{"formula": "Sr2As6O11", "sg": "P1", "xc": "DFT-r2SCAN", "powder d [pm/V]": 1.92, "largest d with pump and harmonic polarised alike [pm/V]": 4.05, "Miller ratio [pm/V]": 0.100}
{"formula": "monoclinic Y2MoO6", "xc": "r2SCAN+U+rVV10", "static permittivity": 17.2}